Calculated properties

| Formula | Space group | Functional | Remark | Cell volume V [Å³] | Number of formula units Z | Volume per atom [Å³] |
|---|---|---|---|---|---|---|
| RhNi$_3$ | Pm$\bar{3}$m, #221 | r2SCAN+rVV10 | doubtful | 45.70 | 1 | 11.42 |